Task: estimate the PBEsol+DMFT at 600 K with a fixed double counting, paramagnetic result for monoclinic Ti5Te8 (space group #12).
Answer: DMFT bandgap Eg in the PM phase 0.0 eV, mass enhancement m*/m from DFT+DMFT 1.42, DMFT electronic specific heat coefficient per formula unit 41.5 mJ/(mol K²), largest instantaneous local magnetic moment along one axis from DMFT 1.64 Bohr magnetons and largest persistent on-site moment along one axis in the paramagnetic DMFT solution 0.44 Bohr magnetons

Q: What does PBEsol+DMFT at 600 K with a fixed double counting, paramagnetic give for hexagonal LaPd5 (space group #191) (double counting: fixed, bands: pbesol, kelvin: 600)?
A: The DMFT bandgap Eg in the PM phase is 0.0 eV, the mass enhancement m*/m from DFT+DMFT is 1.10, the DMFT electronic specific heat coefficient per formula unit is 15.3 mJ/(mol K²), the largest persistent on-site moment along one axis in the paramagnetic DMFT solution is 0.10 Bohr magnetons and the largest instantaneous local magnetic moment along one axis from DMFT is 0.71 Bohr magnetons.

Q: What does PBEsol+DMFT at 600 K with a fixed double counting, paramagnetic give for orthorhombic NiIrSi (space group #62) (double counting: fixed, bands: pbesol, kelvin: 600)?
A: The DMFT bandgap Eg in the PM phase is 0.0 eV, the mass enhancement m*/m from DFT+DMFT is 1.26, the DMFT electronic specific heat coefficient per formula unit is 6.2 mJ/(mol K²), the largest persistent on-site moment along one axis in the paramagnetic DMFT solution is 0.11 Bohr magnetons and the largest instantaneous local magnetic moment along one axis from DMFT is 0.99 Bohr magnetons.

Q: What does PBEsol+DMFT at 600 K with a fixed double counting, paramagnetic give for monoclinic WMn3Al4Si4 (space group #12)?
A: The DMFT bandgap Eg in the PM phase is 0.0 eV, the mass enhancement m*/m from DFT+DMFT is 1.36, the DMFT electronic specific heat coefficient per formula unit is 20.6 mJ/(mol K²), the largest instantaneous local magnetic moment along one axis from DMFT is 1.85 Bohr magnetons and the long-lived local magnetic moment (DMFT) is 0.38 Bohr magnetons.

Task: estimate the PBEsol+DMFT at 600 K with a fixed double counting, paramagnetic result for cubic Li2Fe3Pd3Al8 (space group #221) (double counting: fixed, kelvin: 600).
Answer: DMFT bandgap Eg in the PM phase 0.0 eV, mass enhancement m*/m from DFT+DMFT 2.09, DMFT electronic specific heat coefficient per formula unit 46.0 mJ/(mol K²), largest persistent on-site moment along one axis in the paramagnetic DMFT solution 0.77 Bohr magnetons and largest instantaneous local magnetic moment along one axis from DMFT 1.75 Bohr magnetons

Task: estimate the PBEsol+DMFT at 600 K with a fixed double counting, paramagnetic result for tetragonal Y5Fe4CoB5 (space group #85) (double counting: fixed, bands: pbesol, kelvin: 600).
Answer: DMFT bandgap Eg in the PM phase 0.0 eV, mass enhancement m*/m from DFT+DMFT 1.51, DMFT electronic specific heat coefficient per formula unit 62.5 mJ/(mol K²), largest persistent on-site moment along one axis in the paramagnetic DMFT solution 0.68 Bohr magnetons and largest instantaneous local magnetic moment along one axis from DMFT 1.86 Bohr magnetons

Q: What does PBEsol+DMFT at 600 K with a fixed double counting, paramagnetic give for cubic WMo (space group #227)?
A: The DMFT bandgap Eg in the PM phase is 0.0 eV, the mass enhancement m*/m from DFT+DMFT is 1.05, the DMFT electronic specific heat coefficient per formula unit is 2.8 mJ/(mol K²), the DMFT local moment μ_loc (instantaneous) is 1.729 Bohr magnetons and the long-lived local magnetic moment (DMFT) is 0.05 Bohr magnetons.

Task: estimate the PBEsol+DMFT at 600 K with a fixed double counting, paramagnetic result for monoclinic Fe3Al4Si (space group #15) (double counting: fixed, bands: pbesol, kelvin: 600).
Answer: DMFT bandgap Eg in the PM phase 0.0 eV, mass enhancement m*/m from DFT+DMFT 2.25, DMFT electronic specific heat coefficient per formula unit 46.6 mJ/(mol K²), largest persistent on-site moment along one axis in the paramagnetic DMFT solution 0.97 Bohr magnetons and largest instantaneous local magnetic moment along one axis from DMFT 1.85 Bohr magnetons

Task: estimate the r2SCAN+DMFT at 600 K with a fixed double counting, paramagnetic result for VMo2Ge2 (space group P4/mbm) (double counting: fixed, bands: r2scan, kelvin: 600).
Answer: DMFT bandgap Eg in the PM phase 0.0 eV, mass enhancement m*/m from DFT+DMFT 1.34, DMFT electronic specific heat coefficient per formula unit 14.1 mJ/(mol K²), largest persistent on-site moment along one axis in the paramagnetic DMFT solution 0.54 Bohr magnetons and largest instantaneous local magnetic moment along one axis from DMFT 1.98 Bohr magnetons

Task: estimate the PBEsol+DMFT at 600 K with a fixed double counting, paramagnetic result for orthorhombic Fe3Co3Ga2 (space group #47).
Answer: DMFT bandgap Eg in the PM phase 0.0 eV, largest instantaneous local magnetic moment along one axis from DMFT 2.69 Bohr magnetons and largest persistent on-site moment along one axis in the paramagnetic DMFT solution 2.45 Bohr magnetons

Q: What does PBEsol+DMFT at 600 K, paramagnetic give for CaNbO3 (space group Pnma) (double counting: following, bands: pbesol, kelvin: 600)?
A: The DMFT bandgap Eg in the PM phase is 0.0 eV, the mass enhancement m*/m from DFT+DMFT is 1.37, the DMFT electronic specific heat coefficient per formula unit is 7.6 mJ/(mol K²), the largest persistent on-site moment along one axis in the paramagnetic DMFT solution is 0.28 Bohr magnetons and the largest instantaneous local magnetic moment along one axis from DMFT is 1.50 Bohr magnetons.

Task: estimate the PBEsol+DMFT at 300 K with a fixed double counting, paramagnetic result for hexagonal MnRu3 (space group #194) (double counting: fixed, bands: pbesol, kelvin: 300).
Answer: DMFT bandgap Eg in the PM phase 0.0 eV, mass enhancement m*/m from DFT+DMFT 1.61, DMFT electronic specific heat coefficient per formula unit 15.9 mJ/(mol K²), largest persistent on-site moment along one axis in the paramagnetic DMFT solution 0.59 Bohr magnetons and largest instantaneous local magnetic moment along one axis from DMFT 2.40 Bohr magnetons

Task: estimate the r2SCAN+DMFT at 600 K with a fixed double counting, paramagnetic result for trigonal NaFe4N4 (space group #164).
Answer: DMFT bandgap Eg in the PM phase 0.0 eV, largest instantaneous local magnetic moment along one axis from DMFT 2.15 Bohr magnetons and largest persistent on-site moment along one axis in the paramagnetic DMFT solution 1.02 Bohr magnetons

Task: estimate the PBEsol+DMFT at 600 K with a fixed double counting, paramagnetic result for Fe3Ru (space group P-6m2).
Answer: DMFT bandgap Eg in the PM phase 0.0 eV, mass enhancement m*/m from DFT+DMFT 2.49, DMFT electronic specific heat coefficient per formula unit 34.1 mJ/(mol K²), DMFT local moment μ_loc (instantaneous) 2.324 Bohr magnetons and long-lived local magnetic moment (DMFT) 1.47 Bohr magnetons

Task: estimate the PBEsol+DMFT at 600 K with a fixed double counting, paramagnetic result for triclinic Sr3Ni8B8 (space group #2).
Answer: DMFT bandgap Eg in the PM phase 0.0 eV, mass enhancement m*/m from DFT+DMFT 1.17, DMFT electronic specific heat coefficient per formula unit 17.9 mJ/(mol K²), largest instantaneous local magnetic moment along one axis from DMFT 1.05 Bohr magnetons and largest persistent on-site moment along one axis in the paramagnetic DMFT solution 0.05 Bohr magnetons